DFT results

Q: What does rev-vdW-DF2 give for Bi6Se2S4Te3 (Cm)?
A: The volume of the conventional unit cell is 886.9 Å³, the number of atoms in the cell is 30 and the volume per atom is 29.56 Å³.